{"formula": "NaLi3FeH6", "sg": "R-3m", "xc": "r2SCAN meta-GGA", "volume of the conventional unit cell (hexagonal axes, Z = 3) [Å³]": 307.2}
{"formula": "CsTaO3", "sg": "Pm-3m", "xc": "DFT (PBEsol)", "cell volume [Å³]": 68.79, "number of atoms in the cell": 5}